Calculations on Ga2O3 (R-3) with MACE-MPA-0+D3(BJ) (machine-learned potential) yield a cell volume (hexagonal axes, 30 atoms) of 307.2 Å³ and a volume per atom of 10.24 Å³.
With DFT-r2SCAN, we obtain for K3AsSeS3 (R3c) a unit cell volume (hexagonal axes, Z = 6) of 1409 Å³.
With MACE-MPA-0 (machine-learned potential), we obtain for BeCu2SnTe4 (I-4) a unit cell volume (16 atoms) of 444.5 Å³ and a volume per atom of 27.78 Å³.
Calculations on BiAuTe (C2/c) with r²SCAN+rVV10 yield a cell volume of 684.7 Å³, a number of formula units Z of 8 and a volume per atom of 28.53 Å³.